Computed values

[r2SCAN] tetragonal Fe5Co2 (I4/mmm, #139): CIELAB lightness L* = 78, redness (a*) = 2, color parameter b* = 2, chroma C* = 3
[r2SCAN] orthorhombic TiMo2Ga (Ama2, #40): CIELAB lightness L* = 80, redness (a*) = 2, color parameter b* = -1, chroma C* = 3
[r2SCAN] cubic Sr3Pd20P6 (Fm-3m, #225): CIELAB lightness L* = 75, redness (a*) = 2, color parameter b* = 7, chroma C* = 7
[r2SCAN] ZrTa3 (Cmmm): CIELAB lightness L* = 73, redness (a*) = 16, color parameter b* = 5, chroma C* = 17
[r2SCAN] orthorhombic Ta2VRh (Ama2, #40): CIELAB lightness L* = 86, redness (a*) = -3, color parameter b* = 3, chroma C* = 4
[r2SCAN] LiPd2Tl (I4/mmm): CIELAB lightness L* = 82, redness (a*) = 0.00, color parameter b* = 10, chroma C* = 10
[r2SCAN] hexagonal Ba2In6Ga3 (P-62m, #189): CIELAB lightness L* = 84, redness (a*) = 0.00, color parameter b* = -2, chroma C* = 2
[r2SCAN] rhombohedral SrIr3Ge7 (R-3c, #167): CIELAB lightness L* = 75, redness (a*) = 0.00, color parameter b* = 0.00, chroma C* = 0.00